Computed values

Ca4Zn3HgAs4 (P1) by PBE0 => unit-cell volume 284.8 Å³, number of formula units Z 1
Ta2ZnC (P63/mmc) by PBEsol => unit-cell volume (Z = 2) 112.2 Å³
CuSn2Bi3 (P4/mmm, #123) by r2SCAN+rVV10 => unit-cell volume (Z = 1) 159.5 Å³
NbO2 (C2/m) by PET-OMAD-S (machine-learned potential) (remark: doubtful: it relaxed to a cell whose proportions differ from the given one's by over 8%) => unit-cell volume (Z = 8) 312.7 Å³
TiV2CN2 (I4/mmm, #139) by PET-OMat-S (machine-learned potential) => unit-cell volume (Z = 2) 110.6 Å³, volume per atom 9.214 Å³
Hg5Zn3S8 (I-4m2, #119) by r2SCAN => unit-cell volume 748.8 Å³, number of formula units Z 2
Ge2InGaTe5 (P3m1) by LDA => unit-cell volume (9 atoms) 238.4 Å³
Hf6ZnSb2 (P-62m, #189) by r2SCAN => unit-cell volume 188.5 Å³, number of atoms in the cell 9, volume per atom 20.95 Å³
NaCl2 (I4/mmm, #139) by mBEEF => unit-cell volume 330.7 Å³, number of formula units Z 4
Cr3Hf2ZrN6 (Amm2, #38) by PBEsol => unit-cell volume 246.5 Å³, number of formula units Z 2
CuZn2GaTe4 (I-42m, #121) by r2SCAN => unit-cell volume (16 atoms) 447.0 Å³
KLiS5 (P-1) by r2SCAN+rVV10 => unit-cell volume (Z = 2) 322.3 Å³, volume per atom 23.02 Å³